r2SCAN run on thorium(IV) nitride in R-3m finished: unit cell volume (hexagonal axes, Z = 3) = 357.0 Å³, volume per atom = 17.00 Å³
r2SCAN run on Al2CuPN4 in I-4 finished: cell volume (16 atoms) = 158.7 Å³, volume per atom = 9.920 Å³
r2SCAN+rVV10 run on HoAgS2 in R-3m finished: conventional cell volume (hexagonal axes) = 250.4 Å³, number of formula units Z = 3, volume per atom = 20.87 Å³
r2SCAN run on SnGa3K in I4mm finished: cell volume V (Z = 2) = 240.9 Å³, volume per atom = 24.09 Å³
r2SCAN+rVV10 run on Sc5Ni2Bi in P4/mmm finished: unit-cell volume = 157.9 Å³, number of atoms in the cell = 8, volume per atom = 19.74 Å³
rVV10 run on C13H6Cl2N3O2 in P21/c finished: unit cell volume = 1228 Å³, number of atoms in the cell = 104
PBE run on K2TiF6 in P-3m1 finished: unit cell volume = 139.7 Å³, number of atoms in the cell = 9
HSE06 run on PbPtF6 in R-3 finished: volume of the conventional unit cell (hexagonal axes, Z = 3) = 437.6 Å³
PBEsol run on PtCuBe2 in P4/mmm finished: conventional cell volume (4 atoms) = 41.96 Å³
PET-OMAD-S (machine-learned potential) run on Pd4SiGe3 in R3 finished: conventional cell volume (hexagonal axes) = 359.8 Å³, number of formula units Z = 3
PBE run on SbRuFe2O6 in R3 finished: unit cell volume (hexagonal axes, Z = 3) = 345.2 Å³
r2SCAN run on In5NP2As2 in Cm finished: unit-cell volume = 486.3 Å³, number of atoms in the cell = 20, volume per atom = 24.31 Å³
PBEsol run on Bi2Cu3KRb2 in R-3m finished: cell volume V (hexagonal axes) = 729.9 Å³, number of formula units Z = 3
r2SCAN run on AgLuSSe in C2/m finished: unit cell volume = 384.9 Å³, number of atoms in the cell = 16
HSE06 run on Ba2TlTaO6 in Fm-3m finished: cell volume V = 594.3 Å³, number of atoms in the cell = 40
PBE run on Al2BaGe2 in I4/mmm finished: volume of the unit cell = 238.0 Å³, number of atoms in the cell = 10, volume per atom = 23.80 Å³
r2SCAN+rVV10 run on ZnNaRbBr4 in P21/m finished: volume of the unit cell = 433.6 Å³, number of formula units Z = 2
MACE-MPA-0 (machine-learned potential) run on In3P2As in P3m1 finished: unit cell volume (6 atoms) = 165.8 Å³
r2SCAN run on ordered Cs0.5K0.5FeS2 in Cmc21 finished: unit cell volume (32 atoms) = 906.9 Å³
PET-OMAD-S (machine-learned potential) run on Al3PAs2 in I-4m2 finished: volume of the unit cell = 264.4 Å³, number of formula units Z = 2, volume per atom = 22.04 Å³
SevenNet-l3i5 (machine-learned potential) run on TaPb2BiO6 in Amm2 finished: volume of the unit cell (Z = 2) = 359.6 Å³
PBE run on hafnium germanate in P-4m2 finished: unit cell volume = 65.10 Å³, number of formula units Z = 1, volume per atom = 10.85 Å³
WC run on MgMn2C in R3m finished: volume of the unit cell (hexagonal axes, Z = 3) = 144.9 Å³
r2SCAN run on Cd3ZnO4 in Cmmm finished: cell volume = 198.1 Å³, number of atoms in the cell = 16
PET-OMat-S (machine-learned potential) run on Mg4K2Cs2SbAs3 in I4mm finished: volume of the conventional unit cell = 761.8 Å³, number of formula units Z = 2
PBEsol run on Tc2MoSi in P4/mmm finished: volume of the unit cell (Z = 1) = 54.84 Å³
LDA run on K2CsOCl in P4/mbm finished: cell volume V = 270.9 Å³, number of formula units Z = 2
HSE06 run on thorium silicate in I41/amd finished: volume of the conventional unit cell = 321.8 Å³, number of formula units Z = 4
r2SCAN run on CuRh3Ca2As4 in P-4m2 finished: cell volume (Z = 1) = 180.2 Å³, volume per atom = 18.02 Å³
PET-OMAD-S (machine-learned potential) run on SnGe2Te3 in Cm finished: conventional cell volume = 331.2 Å³, number of atoms in the cell = 12
PBE+D3 run on zinc-blende magnesium telluride finished: cell volume (8 atoms) = 271.0 Å³
vdW-DF run on Ti3WS3Se5 in Pm finished: volume of the conventional unit cell (Z = 1) = 276.5 Å³, volume per atom = 23.04 Å³